Computed values

DFT (PBE) run on HoAu4 (Pmm2) finished: density = 16.23 g/cm³, DOS at the Fermi level = 0.30 per eV per atom
r2SCAN meta-GGA run on Y₃Sc₆Tl₂PbC₃ (P4/mmm) finished: density = 6.43 g/cm³, decomposition energy (negative if stable) = 22 meV per atom, DOS at the Fermi level = 0.32 per eV per atom
r2SCAN+rVV10 run on Hf5CSb3 (P63/mcm) finished: density = 12.31 g/cm³, decomposition energy (negative if stable) = 44 meV per atom, cohesive energy (E_coh) = 6.21 eV atom⁻¹, DOS at the Fermi level = 0.67 per eV per atom
r2SCAN+rVV10 run on KFe₄AsTe₃ (Amm2) finished: density = 4.97 g/cm³, decomposition energy (negative if stable) = 50 meV per atom, cohesive energy (E_coh) = 3.74 eV atom⁻¹
r2SCAN+U run on CuCo3O4 (Cmce) finished: density = 6.54 g/cm³, decomposition energy (negative if stable) = 49 meV per atom
r2SCAN+rVV10 run on Ba2ReO5(CN) (Pm) finished: density = 5.44 g/cm³, decomposition energy (negative if stable) = 209 meV per atom, cohesive energy (E_coh) = 5.92 eV atom⁻¹
DFT (PBE) run on VNF (P4₂/m) finished: density = 4.23 g/cm³, decomposition energy (negative if stable) = 221 meV per atom, cohesive energy (E_coh) = 5.52 eV atom⁻¹, DOS at the Fermi level = 0.26 per eV per atom
r2SCAN meta-GGA run on ThSn₂ (Cmcm) finished: density = 9.08 g/cm³, decomposition energy (negative if stable) = -52 meV per atom, cohesive energy (E_coh) = 4.70 eV atom⁻¹, DOS at the Fermi level = 0.33 per eV per atom
r2SCAN+rVV10 run on FrBa₂BiAt₂ (P3̄m1) finished: density = 6.02 g/cm³
r2SCAN meta-GGA run on NaCrHfTe₄ (Cm) finished: density = 5.77 g/cm³, decomposition energy (negative if stable) = 15 meV per atom, cohesive energy (E_coh) = 3.70 eV atom⁻¹
r2SCAN meta-GGA run on Li₄SmTl₄Pb (P4/m) finished: density = 8.76 g/cm³, decomposition energy (negative if stable) = 56 meV per atom, DOS at the Fermi level = 0.39 per eV per atom
r2SCAN meta-GGA run on K₄BaS₃ (R3̄m) finished: density = 2.46 g/cm³, decomposition energy (negative if stable) = 41 meV per atom, cohesive energy (E_coh) = 3.30 eV atom⁻¹
r2SCAN meta-GGA run on SrAcTl₂ (Amm2) finished: density = 8.26 g/cm³, cohesive energy (E_coh) = 2.87 eV atom⁻¹, DOS at the Fermi level = 0.67 per eV per atom
r2SCAN+rVV10 run on Cs₂S (P4₂/mnm), spin-unpolarized finished: density = 3.10 g/cm³, cohesive energy (E_coh) = 2.66 eV atom⁻¹; vs observed: Cs2S (Pnma): density 4.19 g/cm³ (direct density measurement), cohesive energy 2.74 eV per atom (heats of formation)
r2SCAN+rVV10 run on Te₂Se (C2) finished: density = 5.90 g/cm³, cohesive energy (E_coh) = 2.59 eV atom⁻¹
r2SCAN meta-GGA run on CuBe₃ (P6₃/mmc) finished: density = 4.27 g/cm³, decomposition energy (negative if stable) = 53 meV per atom, cohesive energy (E_coh) = 3.89 eV atom⁻¹, DOS at the Fermi level = 0.20 per eV per atom
r2SCAN meta-GGA run on Ir₂Cu₃Au₃Be₄ (P4/mmm) finished: density = 13.50 g/cm³, cohesive energy (E_coh) = 4.57 eV atom⁻¹, DOS at the Fermi level = 0.19 per eV per atom
DFT (PBEsol) run on A15 V3Au (Pm-3n) finished: density = 10.45 g/cm³, DOS at the Fermi level = 1.90 per eV per atom
rev-vdW-DF2 run on LiErS2 (P63/mmc) finished: density = 4.85 g/cm³, decomposition energy (negative if stable) = 55 meV per atom
r2SCAN meta-GGA run on KNb2F6 (Cc) finished: density = 4.60 g/cm³, decomposition energy (negative if stable) = 141 meV per atom, cohesive energy (E_coh) = 5.03 eV atom⁻¹
r2SCAN meta-GGA run on MgMnO2(OH)2 (Pm) finished: density = 3.84 g/cm³, cohesive energy (E_coh) = 4.53 eV atom⁻¹
r2SCAN meta-GGA run on LiAg₂F₄ (C2/c) finished: density = 5.12 g/cm³, decomposition energy (negative if stable) = 31 meV per atom, cohesive energy (E_coh) = 3.33 eV atom⁻¹, DOS at the Fermi level = 0.19 per eV per atom
r2SCAN meta-GGA run on BaHgO₂ (P6₃/mmc) finished: density = 6.65 g/cm³, decomposition energy (negative if stable) = 37 meV per atom, cohesive energy (E_coh) = 3.77 eV atom⁻¹
r2SCAN meta-GGA run on NaLiBa2H6 (P4/mmm) finished: density = 3.68 g/cm³, decomposition energy (negative if stable) = 19 meV per atom, cohesive energy (E_coh) = 2.62 eV atom⁻¹